| Compound | Space group | Method | Result |
|---|---|---|---|
| PtCrSnO6 | P42nm | DFT (r2SCAN) | √⟨u²⟩ per Cartesian component for Pt at 0 K 0.024 angstrom; √⟨u²⟩ per Cartesian component for Cr at 0 K 0.035 angstrom; √⟨u²⟩ per Cartesian component for Sn at 0 K 0.029 angstrom; √⟨u²⟩ per Cartesian component for O at 0 K 0.052 angstrom |
| LuAl | Pbcm | DFT (r2SCAN) | hyperbolic window width 0.00 eV; interband ε2 averaged over 800–2500 nm 44 |